Computed values

ZnC4N6 [Pnma], electrons | r2SCAN + spin-orbit coupling | absolute Seebeck coefficient S(T = 900 K) at doping level N = 1e+18 cm⁻³ -778 μV/K | absolute Seebeck coefficient S(T = 900 K) at doping level N = 1e+19 cm⁻³ -580 μV/K | absolute Seebeck coefficient S(T = 900 K) at doping level N = 1e+20 cm⁻³ -382 μV/K | absolute Seebeck coefficient S(T = 900 K) at doping level N = 1e+21 cm⁻³ -189 μV/K
LiBaAlF6 [P2_1/c], free carriers (electrons) | r2SCAN + spin-orbit coupling | absolute Seebeck coefficient S(T = 900 K) at doping level N = 1e+18 cm⁻³ -566 μV/K | absolute Seebeck coefficient S(T = 900 K) at doping level N = 1e+19 cm⁻³ -369 μV/K | absolute Seebeck coefficient S(T = 900 K) at doping level N = 1e+20 cm⁻³ -183 μV/K
Ta2PdSe6 [C2/m], free carriers (electrons) | r2SCAN + spin-orbit coupling (remark: The undoped crystal's own electrons and holes change the coefficient by 10 μV/K or more up to 10²¹ per cm³ at 300 K, up to 10²¹ at 600 K and up to 10²¹ at 900 K, and the second set's often at heavier doping and lower temperature too. Those values hang on the overlap, and on giving electrons and holes the same relaxation time. r2SCAN can close a real gap) | absolute Seebeck coefficient S(T = 900 K) at doping level N = 1e+18 cm⁻³ -14 μV/K | absolute Seebeck coefficient S(T = 900 K) at doping level N = 1e+19 cm⁻³ -15 μV/K | absolute Seebeck coefficient S(T = 900 K) at doping level N = 1e+20 cm⁻³ -17 μV/K | absolute Seebeck coefficient S(T = 900 K) at doping level N = 1e+21 cm⁻³ -25 μV/K
Y3Ag3SnS8 [R-3m], free carriers (electrons) | HSE06 + spin-orbit coupling | absolute Seebeck coefficient S(T = 900 K) at doping level N = 1e+18 cm⁻³ -545 μV/K | absolute Seebeck coefficient S(T = 900 K) at doping level N = 1e+19 cm⁻³ -380 μV/K | absolute Seebeck coefficient S(T = 900 K) at doping level N = 1e+20 cm⁻³ -194 μV/K
BS2F3 [C2/c], free carriers (electrons) | HSE06 + spin-orbit coupling | absolute Seebeck coefficient S(T = 900 K) at doping level N = 1e+18 cm⁻³ -797 μV/K | absolute Seebeck coefficient S(T = 900 K) at doping level N = 1e+19 cm⁻³ -599 μV/K | absolute Seebeck coefficient S(T = 900 K) at doping level N = 1e+20 cm⁻³ -401 μV/K | absolute Seebeck coefficient S(T = 900 K) at doping level N = 1e+21 cm⁻³ -203 μV/K
3R-MoTe2 [R3m], electrons | HSE06 + spin-orbit coupling | absolute Seebeck coefficient S(T = 900 K) at doping level N = 1e+18 cm⁻³ -699 μV/K | absolute Seebeck coefficient S(T = 900 K) at doping level N = 1e+19 cm⁻³ -554 μV/K | absolute Seebeck coefficient S(T = 900 K) at doping level N = 1e+20 cm⁻³ -358 μV/K | absolute Seebeck coefficient S(T = 900 K) at doping level N = 1e+21 cm⁻³ -172 μV/K